Simulation summary

We ran r²SCAN+U on triclinic MgTi2O4 (P1) and found that its K_0 is 166 GPa. When tetragonal UP2S6 (P4_2/m) is calculated with r²SCAN+rVV10, the calculated bandgap is 0.6 eV. When monoclinic hexavanadium tridecaoxide (C2/m) is calculated with r²SCAN+U, the absorption cross section per unit volume of a small sphere in water from 400 to 700 nm is 8.5 μm²/μm³ and the absorption cross section per unit volume of a small sphere in water from 700 to 1350 nm is 4.7 μm²/μm³. We ran DFT-r2SCAN on triclinic La5MgRe3O16 (P-1) and found that its stiffness matrix element C24 is -3.1 GPa, its stiffness matrix element C25 is 9.3 GPa, its stiffness matrix element C26 is -6.2 GPa, its stiffness matrix element C34 is -3.6 GPa, its stiffness matrix element C35 is 3.7 GPa and its stiffness matrix element C36 is -13.1 GPa. We ran r²SCAN+rVV10 on monoclinic HfMoSb4 (Cm) and found that its magnetic moment per atom is 0.0 μ_B/atom. When BaNi2Si2 (Cmcm) is calculated with DFT-r2SCAN, the magnetic moment per atom is 0.0 μ_B/atom. We ran r²SCAN+D3(BJ) on NbS2F2 (P-1) (at 4 GPa) and found that its lowest optical-branch frequency at the BZ center (negative for an imaginary mode) is 131.0 cm^-1. When the (100) surface of Sc5NiCu4 (P4/mmm) (ending in 5 Sc over NiCu4 and, on the other side, ending in NiCu4 over 5 Sc) is calculated with DFT-r2SCAN, the average surface energy of the two slab faces is 1.75 J/m² and the isotropic part of the mean tensile surface stress is 1.0 N/m. When triclinic Ba6In4NHOF24 (P1) is calculated with DFT-r2SCAN, the K_0 is 61 GPa. We ran r²SCAN+rVV10 on trigonal Mn2Ga2S5(0001) (P-3m1) (S-terminated, with Ga beneath, from the bulk band edges) and found that its valence band maximum below the vacuum level is 4.7 eV. We ran DFT-HSE06 on Fr2TlYbF6 (Fm-3m) and found that its calculated bandgap is 4.7 eV. When CrB4(001) [Pnnm]/NdBO3(011) [Pnma] is calculated with r²SCAN+rVV10 (remark: this method failed a lab check: work of separation), the work of separation is 1.02 J/m².